Computed values

crystal; symmetry; case; functional; remark; result
RhAsSe; P213; at 20 GPa; GGA-PBEsol; -; low-frequency dielectric constant 23.7
trigonal PtMnBa₂O₆; P3̄m1; -; r2SCAN+U; -; "Ba 5p electron count per atom (filled states) 5.9; occupied Ba 5p band center relative to the valence band maximum -11.37 eV; Mn 3d electron count per atom (filled states) 4.8; occupied Mn 3d band center relative to the valence band maximum -3.92 eV; Pt 5d electron count per atom (filled states) 7.6; occupied Pt 5d band center relative to the valence band maximum -3.72 eV"
hexagonal AuPdBa₂Sb₂; P6̄m2; Mössbauer hyperfine parameters of 121Sb; r2SCAN+rVV10; -; mean IS (vs. InSb) 1.23 mm/s
monoclinic LiGeSbO₅; C2/c; -; r²SCAN; -; "principal EFG component Vzz at the Li site 0.24 ×10²¹ V/m²; electric field gradient asymmetry η at the lithium nucleus 0.48; absolute value of the nuclear quadrupole coupling constant of lithium 0.234 MHz; highest ν_NQR(Li) 0.122 MHz; principal EFG component Vzz at the Ge site 2.72 ×10²¹ V/m²; electric field gradient asymmetry η at the germanium nucleus 0.67"
monoclinic Cr₃Bi₂O₁₂; C2/c; -; r2SCAN+rVV10; -; calculated bandgap 1.51 eV
orthorhombic HfLi₂Se₂S; Immm; -; r²SCAN; -; "absolute value of the nuclear quadrupole coupling constant of sulfur 6.68 MHz; highest ν_NQR(S) 3.34 MHz"
orthorhombic AlY₅N₆; Cmmm; -; HSE; without LO-TO splitting; highest optical phonon frequency at Γ 611 cm-1
orthorhombic In₄AuBa; Cmcm; -; r²SCAN; -; "free-carrier plasma frequency 4.57 eV; rms Fermi velocity ⟨v_F²⟩^(1/2) 8.55 ×10⁵ m/s; product of electrical resistivity ρ and carrier mean free path λ 21.4 ×10⁻¹⁶ Ω m²; lowest free-carrier plasma energy 4.08 eV; max. plasma freq. 4.89 eV; ρλ product along the best axis 19.4 ×10⁻¹⁶ Ω m²"
tetragonal ZrSr₃O₅; P4/mbm; -; HSE; -; "calculated minimum direct energy gap 5.11 eV; calculated band-gap energy (incl. SOC) 5.08 eV"
orthorhombic AlBa₂Ge₂; Ibam; -; r²SCAN; -; "principal EFG component Vzz at the Ba site -4.72 ×10²¹ V/m²; electric field gradient asymmetry η at the barium nucleus 0.76; absolute value of the nuclear quadrupole coupling constant of barium 26.9 MHz; highest ν_NQR(Ba) 14.7 MHz; principal EFG component Vzz at the Al site 0.97 ×10²¹ V/m²; electric field gradient asymmetry η at the aluminum nucleus 0.32"
Ca3Ga2N4; C2/c; Mg on Ga's site, in the growth that favours it most; r2SCAN with HSE06 band edges; further charges may be stable; "energy of formation for net charge 0 with the electron chemical potential at the VBM 1.45 eV; energy of formation for net charge -1 with the electron chemical potential at the VBM 1.78 eV"
cubic ordered ZnTe₀.₂₅Se₀.₇₅; P4̄3m; -; r2SCAN + SOC; -; intrinsic S at 900 K -506 μV/K